[r2SCAN] AuScSi in P-62m: formation energy from the elements = -0.80 eV/atom
[r2SCAN] SrCa4O5 in C2/m: formation energy from the elements = -3.15 eV/atom
[r2SCAN+U] strontium peroxide in I4/mmm: formation energy from the elements = -2.19 eV/atom [experiment: formation enthalpy = -153.6 kcal/mol, or -2.22 eV/atom (298 K)]
[HSE06] MnFe6Ge in P-6m2 (remark: doubtful: it includes the strain energy of another functional's geometry): formation energy from the elements = 0.06 eV/atom